Crystal	Symmetry	Theory	Log moment slope with log volume	Hydrostatic bulk modulus [GPa]
Sc4In3Al	P4/mmm	DFT (r2SCAN)	0.76	74.2